Simulation summary

compound & space group & method & remark & total magnetic moment [μB per formula unit] \\
\hline
Ca2Cu3O5 & Cmmm & r²SCAN & - & 0.00 \\
lithium calcium borate (LiCaBO$_3$) & Pbca & r²SCAN & - & 0.00 \\
TaSeS & P3m1 & r2SCAN+D4 & the magnetic order is undecided & 0.8 \\
Ba$_3$ZrO$_5$ & P4/mmm & r²SCAN & - & 0.00 \\
KLaTi$_2$O$_6$ & R3 & r²SCAN & - & 0.00 \\
CaMnS$_2$O$_8$ & C2/m & r²SCAN & other calculations of this phase find no net moment & 5.00 \\
Pb$_2$SnGeTe$_4$ & Pm & r2SCAN+rVV10 & - & 0.00 \\
Pd6Te & R-3m & r²SCAN & - & 0.00 \\
Y$_{16}$Zn$_7$CrS$_{32}$ & P$\bar{4}$3m & r2SCANh & the magnetic order is undecided & 4.00 \\
Zn2WO5 & P21/c & r²SCAN & - & 0.00 \\
PrZn$_2$Ge$_2$ & I4/mmm & r²SCAN & 4f moments left out & 0.00 \\
Li2CuSb & F-43m & r²SCAN & - & 0.00 \\
Eu2PdZn & Pmc21 & r²SCAN & - & 14.6 \\
ScHf$_3$N$_5$ & Cm & r2SCAN+rVV10 & - & 0.00 \\
stannite CuZn2InS4 & I-42m & HSE & - & 0.00 \\
Hg3Cd8FeTe12 & P1 & r2SCAN+rVV10 & - & 0.00 \\
Y$_4$CuAg & P4/mmm & r²SCAN & - & 0.00 \\
ZrNbSi$_2$SbSe & P4/nmm & r²SCAN & - & 0.00 \\
Sr$_2$Cu$_2$Cr$_2$TeS$_5$ & Pm & LDA & another spin order may be lower & 6.0 \\
Rb$_2$LiLaH$_6$ & Fm$\bar{3}$m & r²SCAN & - & 0.00 \\
K$_2$Pd & I4/mmm & r²SCAN & - & 0.00 \\
SrCd$_{11}$Zn$_4$S$_{16}$ & I$\bar{4}$2m & r2SCANh & - & 0.00 \\
h-tungsten(VI) oxide & P6/mmm & r²SCAN & - & 0.00 \\
TlAgTe & Pnma & r²SCAN & - & 0.00 \\